DFT results

formula & space group & case & method & remark & total energy with respect to the ferromagnetically initialised solution [meV per Co atom] \\
\hline
rhombohedral Y2CoWO6 & R-3 & NM calculation & r2SCAN-L & doubtful: it includes the strain energy of another functional's geometry & 1023 \\